filled Re3B-type V3PN by PBEsol -> G-modulus 113 GPa, Young's modulus of elasticity 295 GPa
Os2Ir3 (R-3m) by revTPSS -> magnetic moment per atom 0.0 μB per atom
Ti6C5 (C2/m) by LAK -> DOS within ~0.4 eV of E_F 0.267 states/eV per atom
Na2CaBiH (P4/mmm) by r2SCAN -> main component V_zz of the EFG tensor at H 0.042 ×10²¹ V/m², EFG asymmetry (H) 0.00, magnitude of the H quadrupole coupling constant 0.0029 MHz, H NQR frequency ν_NQR (highest line) 0.0022 MHz
Pd3Au2In2 (R-3m) by r2SCAN -> average imaginary part of the interband relative permittivity (800–2500 nm) 24
ordered In1.5Ga0.5O3 (R-3), H interstitial, in the growth limit that most favours this defect by r2SCAN with HSE06 band edges -> formation energy (charge +1, Fermi level at VBM) -1.72 eV, formation energy (charge 0, Fermi level at VBM) 1.25 eV
ordered FeSe0.5S0.5 (P4mm), at 300 kelvin by r2SCAN+rVV10 -> lattice thermal conductivity along the a axis within a single 100 nm grain 5.9 W/m·K, grain-interior phonon thermal conductivity parallel to b at 100 nm grain size 5.9 W/m·K, phonon thermal conductivity in the c direction inside one 100 nm grain 0.81 W/m·K
Ti4Ga5Sn (P4/m) by r2SCAN -> CIE L* 76, CIE a* -1, CIELAB b* 1, CIE 1976 a,b chroma 1